At the r2SCAN+rVV10 level, Mn₃PS₈ (R3̄m, no. 166) (at 600 kelvin) shows a median heat-carrier speed in the most thermally conductive direction of 3.1 km/s and a median phonon lifetime (heat-carrying modes, κ_max direction) of 8.2 ps.